crystal & space group & case & theory & ⟨d$_{NN}$(Cd–Te)⟩ [Å] & ⟨d$_{NN}$(Mg–Te)⟩ [Å] \\
\hline
Cd0.371Mg0.629Te & F-43m & random alloy & r²SCAN+rVV10 & 2.83 & 2.79 \\